Computed values

[RPA@r2SCAN] MoFeIr₂ (P4/mmm): formation energy = -0.18 eV per atom
[r2SCAN+rVV10] Cs₂Sc₂TeSe₃ (P3m1): band centre from the valence band top (filled shells, Te 5p) = -2.01 eV, electrons per atom (filled shells, Se 4p) = 5.0, band centre from the valence band top (filled shells, Se 4p) = -2.66 eV
[r2SCAN+rVV10] Tl₄CeSe₄ (C2/m): electrons per atom (filled shells, Tl 6s) = 1.8, band centre from the valence band top (filled shells, Tl 6s) = -4.49 eV, electrons per atom (filled shells, Tl 6p) = 1.1, electrons per atom (filled shells, Ce 5d) = 2.1, electrons per atom (filled shells, Ce 4f) = 1.0, band centre from the valence band top (filled shells, Ce 4f) = -0.96 eV
[r2SCAN] Zr₃N (R3̄c): nearest neighbours (Zr–N) = 2.27 Å
[r2SCANh] Cs₂TeO₄ (cesium tellurate) (Pnma): calculated least direct gap = 4.75 eV, calculated band gap with spin-orbit coupling = 4.75 eV, density = 4.56 g/cm³, energy above competing phases = -116 meV/atom
[r2SCAN] Pb₃RuO₇ (Cmmm): electrons per atom (filled shells, Pb 6s) = 1.4, band centre from the Fermi level (filled shells, Pb 6s) = -7.28 eV, electrons per atom (filled shells, Pb 6p) = 0.9, band centre from the Fermi level (filled shells, Pb 6p) = -4.60 eV, electrons per atom (filled shells, Ru 4d) = 5.7, band centre from the Fermi level (filled shells, Ru 4d) = -4.47 eV
[MS2] Y2ZnIn (Amm2): density of states within about 0.2 eV of the Fermi level = 0.939 states/eV per atom, mean Fermi velocity = 3.003 10⁵ m/s
[PBEsol] Mg₃Hf₂TiIr₃Al₃ (Imm2), biaxially strained by +0.75% in the (001) plane (remark: without LO-TO splitting): highest zone-center phonon = 383 cm⁻¹
[PET-OMat-S+D3(BJ) (machine-learned potential)] Sc₄C₃ (I4̄3d), biaxially strained by +1.5% in the (001) plane: energy relative to the unstrained cell = 3.032 meV/atom, mean in-plane stress, positive in tension = 2.269 GPa
[band alignment (HSE06, as a correction to r2SCAN+rVV10)] orthorhombic perovskite calcium titanate, (010) surface, against: Si (remark: from the mean of two faces 2.5 eV apart): barrier for electrons from silicon by HSE06 = 1.92 eV, barrier for holes from silicon by HSE06 = 0.89 eV, limiting barrier from silicon by HSE06 = 0.89 eV
[r2SCAN] Sr₂Pt₂Sn (C2/c): calculated band gap = 0.00 eV
[r2SCAN with spin–orbit coupling] MgC₂S₂O₆F₆ (magnesium triflate) (R3̄), negative charge carriers (e⁻): highest power factor over relaxation time (300 K) = 5.1 ×10¹⁰ W/(m K² s), highest power factor over relaxation time (600 K) = 11 ×10¹⁰ W/(m K² s), highest power factor over relaxation time (900 K) = 16 ×10¹⁰ W/(m K² s)
[r2SCAN+rVV10] K₅NaO₂Se (P4/mmm): electron density of states mass = 0.51 m_e, effective density of conduction states at 300 K = 9.1e+18 per cm³, distance to the next conduction band = 2.41 eV, hole mass = 4.6 m_e, hole density of states mass = 12 m_e, effective density of valence states at 300 K = 9.8e+20 per cm³
[r2SCAN] MnCo₅ (P4/mmm), (110) surface, 5.2 Å thick film: work function = 4.31 eV
[r2SCAN] CoNiZn2 (I4/mmm): elastic constant (C11) = 230 GPa, elastic constant (C12) = 95.2 GPa, elastic constant (C13) = 142 GPa, elastic constant (C33) = 163 GPa, elastic constant (C44) = 119 GPa, elastic constant (C66) = 66.1 GPa
[AM05] Pb₇SeTe₆ (I4/mmm), neutral tellurium-on-lead antisite (Te_Pb) (site 2 of 4), 28-atom cell, chemical potentials of the pure elements (remark: doubtful: it includes the strain energy of another functional's geometry): formation energy = 1.32 eV
[PET-OMat-S (machine-learned potential)] Hg4Sn4S2Te5Se (P2/m): formation energy = -0.14 eV per atom
[HSE06] HgCd₂S₃ (Cc): calculated least direct gap = 1.52 eV, calculated band gap with spin-orbit coupling = 1.51 eV, calculated least direct gap with spin-orbit coupling = 1.51 eV
[r2SCAN] MgHf₂In (P4/mmm): permittivity at 633 nm (ε1) = -0.45, permittivity at 633 nm (ε2) = 16
[r2SCAN+U] MgV2O2F6 (C2): volume = 12.7 Å³ per atom
[r2SCAN] Ca₂Rh₂GeSi (P4mm): mean Bader basin volume (Ca) = 15.0 Å³, mean Bader basin volume (Rh) = 19.5 Å³, mean Bader basin volume (Ge) = 26.5 Å³, mean Bader basin volume (Si) = 23.7 Å³
[optB88-vdW] RbAg₂AuS₂ (C2/m), biaxially strained by +0.8% in the (010) plane (remark: doubtful: it relaxed to a cell whose proportions differ from the given one's by over 8%): energy relative to the unstrained cell = 0.239 meV/atom, mean in-plane stress, positive in tension = 0.185 GPa
[HSE06] CdGa₄O₇ (C2/c), neutral oxygen self-interstitial (Oᵢ), 24-atom cell, chemical potentials of the pure elements: formation energy = 1.94 eV
[r2SCAN] Hf₂ZrMoO₈ (P4̄2m): volume = 10.8 Å³ per atom
[mBEEF] LaNiO₆Br (P312) (remark: not the ground state): formation energy = -1.25 eV per atom
[HSE06] Ba2Eu2SbAsO (I4mm): calculated least direct gap = 0.21 eV
[r2SCAN] Al₁₃Ti₃O₂₁ (P3̄): magnetic moment = 0.01 μB per atom
[r2SCAN with spin–orbit coupling] C₉H₁₂O₅ (P1̄): valence spin splitting = 0.00 meV, valence spin splitting coefficient α = 0.00 eV Å, conduction spin splitting = 0.00 meV, conduction spin splitting coefficient α = 0.00 eV Å
[r2SCAN with spin–orbit coupling] bcc chromium: orbital moments (spins along a, Cr) = -0.013 μB
[r2SCAN] Hg(OH)F (mercury(II) hydroxide fluoride) (P2₁2₁2₁), for T = 300 K: frequency below which heat is carried (50%) = 38 cm-1, frequency below which heat is carried (90%) = 112 cm-1
[r2SCAN] Ni2Ga (P-3m1): mean Bader basin volume (Ni) = 11.4 Å³, mean Bader basin volume (Ga) = 11.3 Å³
[r2SCAN+rVV10 and PBEsol+U] BaCaMnTe₃ (Cmcm): strongest infrared line = 156 cm-1, strongest infrared line's intensity = 275 km/mol, total infrared intensity = 987 km/mol, highest polar longitudinal frequency = 224 cm-1